DFT results

crystal, symmetry, case, functional, result
intermetallic Cu2In3Ga9, "Immm, #71", -, r2SCAN, unscreened Drude plasma frequency ħω_p 6.65 eV; smallest principal Drude plasma energy ħω_p 6.18 eV; lowest bulk plasmon energy 13.19 eV; Q_LSP (−ε′/ε″) at 633 nm 1.3; solar absorptance α_s (opaque) 16 %; VLT (10 nm film) 10 %
Rb2BiMoO4(PO4), "Ibca, #73", T = 300 K, r2SCAN, frequency below which phonons contribute 50% of κ_L 62 1/cm